compound, symmetry, theory, result
GaB2AsSb2, No. 44, DFT-PBE, cell volume (12 atoms) 242.4 Å³
Sn2CaBaTe4, No. 10, PET-OMAD-S (machine-learned potential), cell volume 274.1 Å³; number of formula units Z 1
Rb2Mg2H4ClF, I4/mmm, DFT (LDA), cell volume (20 atoms) 300.5 Å³; volume per atom 15.02 Å³
ZnHgMg2Te4, No. 115, WC, cell volume 259.1 Å³; number of atoms in the cell 8
Sc3SeS2, No. 71, PET-OMat-S (machine-learned potential), cell volume 224.8 Å³; number of formula units Z 2
Ga5AsSb4, No. 8, DFT-HSE06, cell volume 553.2 Å³; number of formula units Z 2
PbO, No. 72, r²SCAN+rVV10, cell volume (32 atoms) 617.0 Å³
cubic Laves phase Al2Ca, -, vdW-DF3-opt2, cell volume 501.8 Å³; number of atoms in the cell 24